Computed values

[r2SCAN+D4] rock-salt RbBr (space group Fm-3m, No. 225): ΔEf = -1.98 eV per atom; vs lab value: formation enthalpy -389 kJ/mol (298 K)
[r2SCAN with HSE06 band edges] Sc2Se3 (space group C2/m), F on Se's site, site 4i at 0.26 0 0.75: (0/+1) thermodynamic transition level above the valence band edge = 1.39 eV, (0/+1) thermodynamic transition level below the conduction band edge = 0.01 eV
[r2SCAN+rVV10] PdGe3Te4 (space group Imm2): width of the hyperbolic region = 0.00 eV, average interband ε₂ between 800 and 2500 nm = 71
[r2SCAN] Na3LiZr2Se6 (space group C2/m, No. 12): average QTAIM charge of Na = 0.86 e, average QTAIM charge of Li = 0.91 e, average QTAIM charge of Zr = 2.10 e, average QTAIM charge of Se = -1.28 e